1T''-VTe2 was studied in r2SCAN+rVV10, where its ΔHf equals -0.45 eV atom⁻¹.

Within r²SCAN, PbCdSTe in R3m is found to have an atomic volume of 32.9 Å3/atom.

Within r2SCAN+U, Li3CrO4 in P212121 is found to have a bulk modulus of 67 GPa.

UCl3·6H2O in P2/c was studied in r2SCAN+rVV10, where its modulus of the U atomic spin moment with SO coupling equals 2.44 Bohr magnetons and its total ms (with SOC) equals 2.90 μB per formula unit.

Within r²SCAN, Ba2LuPO6 in Fm-3m is found to have an atomic volume of 12.6 Å3/atom.

O_P in Li3P7 in P212121 (4a site (0.03, 0.93, 0.23), most favorable growth conditions for the defect) was studied in r2SCAN with HSE06 band edges, where its defect formation energy at mid-gap equals 2.17 eV.

NaAgMnBr6 in P312 was studied in HSE, where its calculated direct gap Eg^dir equals 0.73 eV.

Within DFT-LDA, Hg4Si3GeSe4 in Cm (remark: doubtful: it includes the strain energy of another functional's geometry) is found to have a ΔHf of -0.02 eV atom⁻¹.

SrAg2CrF8 in P2/m was studied in r2SCAN+U (remark: has imaginary modes), where its frequency of the most unstable phonon mode equals -32 cm^-1.

Y_i in spinel Y2MgS4 in Fd-3m was studied in r2SCAN with HSE06 band edges (remark: further charges may be stable), where its (3+/2+) CTL above the VBM equals 2.13 eV, its (3+/2+) CTL below the CBM equals 0.65 eV, its (2+/+) CTL above the VBM equals 2.47 eV and its (2+/+) CTL below the CBM equals 0.31 eV.

Within r²SCAN, KPd(SO4)2 in C2/m is found to have a S NQCC (absolute value) of 5.28 MHz and a highest S NQR frequency of 2.73 MHz.

ScFePt6 in P4/mmm was studied in r²SCAN, where its ρ × λ (worst axis) equals 14.1 ×10⁻¹⁶ Ω m² and its degree of spin polarization of the current equals 12 %.